r2SCAN+rVV10 gives SrAl4 (space group I4/mmm) a unit-cell volume (10 atoms) of 220.8 Å³.
r2SCAN+rVV10 predicts that C₃₂H₂₈Ag₂F₂N₂O₄ (space group P1̄, triclinic) has a conventional cell volume of 665.0 Å³ and a number of formula units Z of 1.
DFT-PBEsol gives ScIn3AlN5 (space group Imm2) a volume of the unit cell of 282.0 Å³ and a number of formula units Z of 2.
PET-OMat-S (machine-learned potential) gives Ba₂LiNaSb₂ (space group P6̄2m, hexagonal) a unit-cell volume of 619.7 Å³, a number of atoms in the cell of 18 and a volume per atom of 34.43 Å³.
DFT-PBEsol gives Al₅W (space group R3̄c, rhombohedral) a cell volume (hexagonal axes, Z = 6) of 546.0 Å³.
MACE-MPA-0 (machine-learned potential) predicts that Mn₂Pt₃Fe₂ (space group C2/m, monoclinic) (remark: not the ground state) has a unit cell volume of 198.9 Å³, a number of atoms in the cell of 14 and a volume per atom of 14.21 Å³.
PET-OMAD-S (machine-learned potential) predicts that L12 Pt3Ag (space group Pm-3m) has a unit cell volume of 61.00 Å³, a number of atoms in the cell of 4 and a volume per atom of 15.25 Å³.
rev-vdW-DF2 predicts that ZrSe₅ (space group Cmcm, orthorhombic) has a unit-cell volume of 629.0 Å³ and a number of atoms in the cell of 24.